Simulation summary

Cs2CuNiCl6 (I4/mmm) by r2SCAN+U+rVV10 => E_above_hull 50 meV/atom, density 4.04 g/cm^3
Sr4GeP (P4/mmm) by r2SCAN => Im ε_inter at ħω = 0.5 eV 3.4, Im ε_inter at ħω = 0.75 eV 0.83, Im ε_inter at ħω = 1 eV 0.49, Im ε_inter at ħω = 1.25 eV 1.1, Im ε_inter at ħω = 1.5 eV 2.4, Im ε_inter at ħω = 2 eV 5.8
a-Li–O–B (23.6 at.% Li, 50.6 at.% O and 25.9 at.% B) by r2SCAN+rVV10 (remark: a learned potential made the glass) => longitudinal speed of sound 5.96 km/s, transverse speed of sound 3.39 km/s
La5CdSi2 (I4/mcm) by r2SCAN => average QTAIM charge of La 1.04 e, average QTAIM charge of Cd -1.89 e, average QTAIM charge of Si -1.66 e